First-principles data

compound & space group & system & theory & n-type zT_max at 600 K with κ_lat extrapolated from 300 K \\
\hline
Ag2 Cd1 S3 Se1 Si1 & Cm & - & derived from AMSET without the carriers' screening of phonons (r2SCAN's bands fitted to HSE06's, with spin-orbit coupling), and from the phonons' Boltzmann equation (r2SCAN) & 0.54 \\
chalcopyrite MgSnAs2 & I-42d & temperature: 300 & derived from AMSET without the carriers' screening of phonons (r2SCAN's bands fitted to HSE06's, with spin-orbit coupling), and from the phonons' Boltzmann equation (r2SCAN+rVV10) & 0.080 \\
Ag3 Au1 Cu8 O6 & C2/m & temperature: 300 & derived from AMSET without the carriers' screening of phonons (r2SCAN's bands fitted to HSE06's, with spin-orbit coupling), and from the phonons' Boltzmann equation (r2SCAN+U) & 0.58 \\